Simulation summary

BLYP predicts that RuW₂N [P-6m2] has a computed band gap of 0.00 eV.

GW (G₀W₀@r²SCAN) gives HfCaLi₂F₈ [I-4] a computed band gap of 12.02 eV.

r²SCAN+SOC gives Co2LiSn [Fm-3m] (on the lattice of Co2FeSn) a computed band gap of 0.00 eV.

hybrid DFT (HSE06) gives AgBC₄N₄ [P-43m] a computed band gap of 5.99 eV.

hybrid DFT (HSE06) gives Rb2DyBiSe4 [P2/m] (remark: 4f levels left out) a computed band gap of 2.43 eV.

MN12-L predicts that wurtzite AlN [P63mc] (+1.5% shear strain between [0001] and [1-100]) has a computed band gap of 5.28 eV. Experimentally, unstrained AlN (2H, P63mc) has a band gap of 6.2 eV (300 K).

DFT (r2SCAN) gives Ti₉Zn₂CdHgN₈ [R3m] a computed band gap of 0.00 eV.

hybrid DFT (HSE06) predicts that Pu₃Ba₂O₈ [C2/m] has a computed band gap of 2.62 eV.

hybrid DFT (HSE06) gives corundum-type In₂S₃ (+3% shear, axes [0001] and [1-100]) a computed band gap of 1.45 eV. Measurements on unstrained In2S3 (I41/amd) find a band gap of 2.1 eV.

SCAN gives HgMgRb₂F₆ [Fm-3m] a computed band gap of 3.81 eV.

PBE0-1/3+SOC predicts that SrBa₅S₆ [C2/m] has a computed band gap of 4.35 eV.

DD-RSH-CAM predicts that SiSe₂ [Ibam] (pressure: 6 GPa) has a computed band gap of 2.17 eV. When SiSe2 (phase not stated) at ambient pressure is measured, the band gap is 2.4 eV.

hybrid DFT (HSE06) gives PbCsAs [R3m] a computed band gap of 0.73 eV.

hybrid DFT (HSE06) predicts that chalcopyrite SnMgSb₂ has a computed band gap of 1.03 eV.

hybrid DFT (HSE06) predicts that BiLa₄Sb₂As [P2/m] has a computed band gap of 0.00 eV.

hybrid DFT (HSE06) gives BiCa₂Rb₂As [P4mm] a computed band gap of 1.66 eV.